Calculated properties

| Compound | Symmetry | Functional | Result |
|---|---|---|---|
| MgAlAsO | Pca21 | PBEsol | volume of the unit cell 264.5 Å³; number of formula units Z 4; volume per atom 16.53 Å³ |
| AgScS2 | P3m1 | r2SCAN | cell volume V (16 atoms) 342.2 Å³; volume per atom 21.39 Å³ |
| Mg5Ni2O8 | I4/mmm | r2SCAN+U | unit cell volume (Z = 2) 286.5 Å³ |
| As3N5 | Imm2 | r2SCAN | unit cell volume (Z = 2) 181.8 Å³; volume per atom 11.36 Å³ |
| YOCl (yttrium oxychloride) | P4/nmm | HSE06+D3 | volume of the conventional unit cell (6 atoms) 97.26 Å³ |
| Nb6IrSi | Pmna | r2SCAN | conventional cell volume (Z = 2) 268.5 Å³ |
| NiCuAl2 | P4/mmm | revPBE | volume of the conventional unit cell 51.64 Å³; number of atoms in the cell 4 |
| Ca2AlGaN2 | Ima2 | PET-MAD-S 1.6 (machine-learned potential) | volume of the unit cell 765.1 Å³; number of atoms in the cell 48 |
| HfSnO4 | P-4m2 | PBE | volume of the conventional unit cell (6 atoms) 70.03 Å³; volume per atom 11.67 Å³ |
| NbPd2Al | P4/mmm | r2SCAN | unit cell volume 60.35 Å³; number of formula units Z 1 |
| Cu7Al | Fm-3m | r2SCAN | volume of the conventional unit cell 377.0 Å³; number of atoms in the cell 32; volume per atom 11.78 Å³ |
| NiWN2 | P63/mmc | r2SCAN | unit-cell volume 76.24 Å³; number of formula units Z 2 |